## Mo3Nb2 (space group R-3m), at 6 GPa
HSE06 results
density of states within about 0.2 eV of the Fermi level: 0.432 states/eV per atom

## Ca2La2Rh (space group P4/mmm)
r2SCAN results
density of states within about 0.2 eV of the Fermi level: 0.887 states/eV per atom
Drude plasma energy (mean over directions): 2.848 eV
Drude plasma energy (in the basal plane): 2.917 eV
Drude plasma energy (along c): 2.705 eV
resistivity times mean free path, ρλ (mean over directions): 23.38 10⁻¹⁶ Ω m²
resistivity times mean free path, ρλ (in the basal plane): 22.73 10⁻¹⁶ Ω m²

## AsSSn2 (space group R-3m)
HSE06 results
density of states within about 0.2 eV of the Fermi level: 0.431 states/eV per atom
mean Fermi velocity: 7.284 10⁵ m/s

## Sr2Pt3CuSn4 (space group P-4m2)
PBEsol results
density of states within about 0.2 eV of the Fermi level: 0.432 states/eV per atom

## Cu2CrBr6 (space group R3), on the lattice of Cu2CrCl6
r2SCAN+rVV10 results
density of states within about 0.2 eV of the Fermi level: 0.468 states/eV per atom
spin polarisation near the Fermi level: -74.38 %
largest spin moment on one atom: 2.995 μB

## B3V2Zr2 (space group C2/m), -1% biaxial strain in the (010) plane
AM05 results
density of states within about 0.2 eV of the Fermi level: 0.649 states/eV per atom

## Ag3Al2Cd3 (space group P-62m)
BEEF-vdW results
density of states within about 0.2 eV of the Fermi level: 0.297 states/eV per atom

## Co2Ir2Ru (space group P-3m1), (10-10) slab, 6.9 Å film
LDA results
density of states within about 0.2 eV of the Fermi level: 1.250 states/eV per atom
spin polarisation near the Fermi level: -33.69 %
largest spin moment on one atom: 1.839 μB

## ScZr2Rh4Zn (space group R-3m)
BEEF-vdW results
density of states within about 0.2 eV of the Fermi level: 0.647 states/eV per atom

## AgBa2Si, (11-20) film, about 9 Å thick (on the ordered crystal's own axes)
PBEsol results
density of states within about 0.2 eV of the Fermi level: 0.783 states/eV per atom

## Ir4Ni (space group R-3m)
PBEsol results
density of states within about 0.2 eV of the Fermi level: 1.207 states/eV per atom
shear modulus (Hill average): 202.2 GPa
Young's modulus (Hill average): 509.4 GPa
elastic constant C11: 670.3 GPa
elastic constant C12: 223.2 GPa
elastic constant C13: 186.2 GPa

## Ge2W (space group I4/mmm)
r2SCAN+SOC results
density of states within about 0.2 eV of the Fermi level: 0.215 states/eV per atom
mean Fermi velocity: 4.557 10⁵ m/s

## bcc gold
r2SCAN results
density of states within about 0.2 eV of the Fermi level: 0.271 states/eV per atom
mean Fermi velocity: 14.63 10⁵ m/s
energy relative to the fcc structure: 21.98 meV/atom

## Cr2MoNb2Ta (space group Cmmm), +2.4% biaxial strain in the (010) plane, other dimensions held
TM results
density of states within about 0.2 eV of the Fermi level: 0.862 states/eV per atom
energy relative to the unstrained cell: 25.44 meV/atom
mean in-plane stress, positive in tension: 10.87 GPa

## Ag2BiIn5Ni2 (space group P3m1), at 0.5 GPa
LDA results
density of states within about 0.2 eV of the Fermi level: 0.458 states/eV per atom

## CuPdTa (space group P-6m2), on the lattice of TaNiCu
HSE06 results
density of states within about 0.2 eV of the Fermi level: 0.485 states/eV per atom
mean Fermi velocity: 6.653 10⁵ m/s

## Bi2MgSn2 (space group R-3m)
r2SCAN results
density of states within about 0.2 eV of the Fermi level: 0.282 states/eV per atom
shear modulus (Hill average): 21.82 GPa
Young's modulus (Hill average): 55.62 GPa
elastic constant C11: 77.41 GPa
elastic constant C12: 26.01 GPa
elastic constant C13: 28.29 GPa

## Ti4Al3 (space group P6/mmm), -1% uniaxial strain along [11-20]
OFR2 results
density of states within about 0.2 eV of the Fermi level: 0.556 states/eV per atom

## Al2B2Co3 (space group Cmmm)
HSE06 results
density of states within about 0.2 eV of the Fermi level: 0.372 states/eV per atom

## Pt2Ta3 (space group I4/mmm), on the lattice of Ta3Au2
TM results
density of states within about 0.2 eV of the Fermi level: 0.755 states/eV per atom

## AsCaGeRu2 (space group I4mm), +1% biaxial strain in the (100) plane
LDA results
density of states within about 0.2 eV of the Fermi level: 0.549 states/eV per atom

## PSc2Se (space group Pmmn), +1.5% biaxial strain in the (001) plane
r2SCAN+SOC results
density of states within about 0.2 eV of the Fermi level: 0.355 states/eV per atom

## Ni2Sc3Zr (space group P4/mmm)
HSE06 results
density of states within about 0.2 eV of the Fermi level: 0.733 states/eV per atom

## Co4NbNi (space group F-43m)
r2SCAN results
density of states within about 0.2 eV of the Fermi level: 1.147 states/eV per atom
spin polarisation near the Fermi level: -58.29 %
largest spin moment on one atom: 1.775 μB

## AlAsGaN (space group R3m), +2.4% shear strain between [0001] and [11-20]
PBEsol results
density of states within about 0.2 eV of the Fermi level: 0.161 states/eV per atom
mean Fermi velocity: 5.200 10⁵ m/s
Drude plasma energy (mean over directions): 2.967 eV
resistivity times mean free path, ρλ (mean over directions): 32.37 10⁻¹⁶ Ω m²
energy relative to the unstrained cell: 1.063 meV/atom
shear stress: 0.889 GPa

## C3Ti2W (space group Cm)
r2SCAN+SOC results
density of states within about 0.2 eV of the Fermi level: 0.400 states/eV per atom

## A15 PtTi3, at 4.5 GPa
HSE06 results
density of states within about 0.2 eV of the Fermi level: 0.872 states/eV per atom

## Ag7Zn3 (space group C2/m)
r2SCAN+D4 results
density of states within about 0.2 eV of the Fermi level: 0.233 states/eV per atom

## BaCrF6 (space group R-3m), +1% biaxial strain in the (0001) plane
MVS results
density of states within about 0.2 eV of the Fermi level: 0.851 states/eV per atom
spin polarisation near the Fermi level: 100 %
largest spin moment on one atom: 2.058 μB

## Ni6SiS2 (space group I4mm)
r2SCAN results
density of states within about 0.2 eV of the Fermi level: 0.575 states/eV per atom

## Ti5WFe4 (space group P4/mmm), at 4 GPa
r2SCAN+SOC results
density of states within about 0.2 eV of the Fermi level: 0.389 states/eV per atom

## MgGa5 (space group R32)
PBEsol results
density of states within about 0.2 eV of the Fermi level: 0.346 states/eV per atom
Drude plasma energy (mean over directions): 9.668 eV
Drude plasma energy (in the basal plane): 9.585 eV
Drude plasma energy (along c): 9.832 eV
resistivity times mean free path, ρλ (mean over directions): 7.113 10⁻¹⁶ Ω m²
resistivity times mean free path, ρλ (in the basal plane): 7.174 10⁻¹⁶ Ω m²